Task: estimate the r2SCAN meta-GGA result for Mg₈Ag₆Al (R-3).
Answer: abs. cross section per particle volume (small sphere in water, 400–700 nm) 19 μm²/μm³ and abs. cross section per particle volume (small sphere in water, 700–1350 nm) 3.8 μm²/μm³

Task: estimate the r2SCAN meta-GGA result for Ba2Pt4AgAs3 (P-4m2).
Answer: g(E_F) 0.44 per eV per atom

Q: What does r2SCAN meta-GGA give for ordered Mg₀.₈Zn₀.₂O (C2/m)?
A: The wavenumber of the most intense Raman band is 551 cm-1, the integrated intensity of the strongest Raman line as a percentage of the total is 20, the Raman scattering efficiency S of the strongest mode is 4.6 ×10⁻⁹ per cm per sr, the Raman efficiency summed over all modes is 23 ×10⁻⁹ per cm per sr and the isotropic average of the electronic dielectric tensor is 3.28.

Q: What does PET-OMAD-S (machine-learned potential) give for W₂Ru (I4/mmm)?
A: The average volume per atom is 15 Å3/atom.

Task: estimate the r2SCAN meta-GGA result for Ti₅MoCo₄ (P4/mmm).
Answer: second-order elastic constant C11 255 GPa, second-order elastic constant C12 131 GPa, second-order elastic constant C13 102 GPa, second-order elastic constant C33 277 GPa, second-order elastic constant C44 59.0 GPa and second-order elastic constant C66 72.4 GPa

Q: What does r2SCAN meta-GGA give for Zr₄AuZn₅ (C2/m)?
A: The abs. cross section per particle volume (small sphere in water, 400–700 nm) is 17 μm²/μm³ and the abs. cross section per particle volume (small sphere in water, 700–1350 nm) is 6.0 μm²/μm³.

Q: What does r2SCAN meta-GGA give for Cu4Au2Al (Cmmm)?
A: The imaginary part of the interband dielectric function at 3 eV is 8.8 and the imaginary part of the interband dielectric function at 5 eV is 5.5.

Q: What does r2SCAN meta-GGA give for Mn₄Co₃ (R-3)?
A: The shear elastic modulus is 104 GPa, the Young's modulus E is 259 GPa, the Poisson ratio (ν) is 0.25, the crystal density is 7.91 g/cm3, the B is 170 GPa and the universal anisotropy index (5G_V/G_R + K_V/K_R − 6) is 0.32.

Task: estimate the r2SCAN meta-GGA result for Tb₂Mg₃Co₂ (Cmmm).
Answer: crystal density 5.44 g/cm3, energy relative to competing phases 26 meV atom⁻¹ and electronic DOS g(E_F) 0.44 per eV per atom

Task: estimate the r²SCAN with HSE06 band edges result for the interface between ZrGe and c-BN(001) (remark: this method failed its lab check).
Answer: n-type Schottky barrier 3.13 eV and p-type Schottky barrier 2.65 eV

Q: What does r²SCAN + spin-orbit coupling give for Be₂Ge₂AsP₃ (C2) (remark: The undoped crystal's own electrons and holes change the coefficient by 10 μV/K or more up to 10¹⁸ per cm³ at 900 K, and the second set's often at heavier doping and lower temperature too. Those values hang on the gap, and on giving electrons and holes the same relaxation time. r2SCAN usually makes a gap too narrow. HSE06 gives these bands a gap of 1.44 eV)?
A: The S (undoped, τ ∝ 1/DOS, 600 K) is -27 μV/K and the S (undoped, τ ∝ 1/DOS, 900 K) is -48 μV/K.

Task: estimate the HSE06 hybrid DFT result for Li3DyY2S6 (C2/m) (remark: 4f levels left out).
Answer: calculated smallest direct gap 3.40 eV

Q: What does r2SCAN meta-GGA give for Ta6O (Fddd)?
A: The magnetization M is 0.0 μ_B/atom.

Task: estimate the r²SCAN + spin-orbit coupling result for ordered ZnTe₀.₈Se₀.₂ (P3m1) (remark: The undoped crystal's own electrons and holes change the coefficient by 10 μV/K or more up to 10¹⁸ per cm³ at 900 K, and the second set's often at heavier doping and lower temperature too. Those values hang on the gap, and on giving electrons and holes the same relaxation time. r2SCAN usually makes a gap too narrow. HSE06 gives these bands a gap of 1.22 eV).
Answer: 600 K thermoelectric power (TEP) without doping -247 μV/K and 900 K thermoelectric power (TEP) without doping -195 μV/K

Q: What does r²SCAN+U+rVV10 shifted to the HSE06 gap give for TlPbVBr₆ (P312)?
A: The calculated optical absorption onset relative to E_g is 0.05 eV, the optical absorption edge at 10 μm⁻¹ (direct transitions only) is 3.87 eV, the direct optical absorption coefficient α at λ = 589 nm is 0.00 per μm and the photovoltaic efficiency limit of a 0.5 μm film from direct optical transitions is 18.9 %.

Q: What does vdW-DF2 give for BiGaO₂S (P4mm)?
A: The Θ_D (elastic) is 299.0 K.